Computed values

crystal, space group, system, method, electronic specific heat coefficient Cel/T [mJ/(mol K²)]
Pd3Ag2Sn, P2/m, -, PBEsol+DMFT, 2.784
Hf5Co4Zn, P4/mmm, -, PBEsol+DMFT, 39.94
WRhPt, Imm2, "(110) surface, 8.9 Å film", PBEsol+DMFT, 7.137
B19 TiPt, -, +1.5% uniaxial strain along [001], PBEsol+DMFT, 5.640
YNi3B2, P6/mmm, -, PBEsol+DMFT, 10.476
TaMoNiAl₉, R3, -, PBEsol+DMFT, 17.68
TiFeSb, P6₃mc, -, PBEsol+DMFT, 14.601
Nb₂CoIr₃, R3̄m, -, PBEsol+DMFT, 24.762
Ti₂GaGe₃, -, "(010)-cut slab, about 11 Å thick (on the ordered crystal's own axes)", PBEsol+DMFT, 10.794
MoPO₅, C2/c, at 4 GPa, PBEsol+DMFT, 29.729
Sc₂TiN₃, P3̄m1, on the lattice of Sc2HfN3, PBEsol+DMFT, 3.762
Zr₂Ni₂Sb(100) surface, P4/mbm, 10.2 Å film, PBEsol+DMFT, 7.200